* NbPt₂SSe₅ in P3m1: GFN1-xTB (tight binding) cell volume (9 atoms) 160.2 Å³
* MgCo₆P₄ in I4/mmm: r2SCAN cell volume V (Z = 2) 257.4 Å³
* rock-salt ScBi in Fm-3m: r2SCAN+rVV10 unit-cell volume 214.2 Å³, number of formula units Z 4
* 2H-tantalum(IV) telluride in P6₃/mmc: rev-vdW-DF2 volume of the conventional unit cell 158.6 Å³, number of formula units Z 2, volume per atom 26.44 Å³